Computed values

compound & symmetry & case & method & remark & result \\
\hline
manganese rhodium arsenide (Mn₂Rh₃As) & P3̄m1 & double counting: fixed, kelvin: 600 & PBEsol+DMFT at 600 K with a fixed double counting, paramagnetic & - & gap in the paramagnetic DMFT spectral function 0.0 eV; maximum persistent local moment μ_loc (one Cartesian component, paramagnetic DMFT) 3.9 μ_B; largest equal-time local moment along one axis in DMFT 4.04 μ_B \\
radium nickel antimonide (RaNi₂Sb₂) & C2/m & - & PBEsol+DMFT at 600 K with a fixed double counting & - & minimum of the magnetic-ion character at the VBM and at the CBM (DMFT, 0 if gapless or if the gap is set by a wide band) 0.0 % \\
copper beryllium oxide (Cu₂BeO₃) & I4̄m2 & - & r²SCAN & - & density 5.46 g/cm^3; cohesion energy 4.82 eV/atom \\
ThSbTe & P4/nmm & - & r²SCAN & - & magnetization M 0.00 μ_B/atom \\
Ge1 S1 Se1 & C2 & Ga replacing Ge (GaGe), 1 out of 12 & PBE+D3(BJ) & doubtful: it includes the strain energy of another functional's geometry & substitution energy 0.15 eV \\
TaBeB4 & Cmmm & - & r²SCAN & - & density 8.01 g/cm^3; cohesion energy 6.29 eV/atom; density of states at the Fermi level 0.19 per eV per atom \\
lithium metahafnate & C2/c & - & GW (G0W0 from r²SCAN) & - & calculated energy gap 6.86 eV \\
indium aluminum oxide (InAlO₃) & P6₃/mmc & - & r²SCAN & - & density 5.80 g/cm^3; energy relative to the most stable decomposition products 32 meV/atom; cohesion energy 5.45 eV/atom \\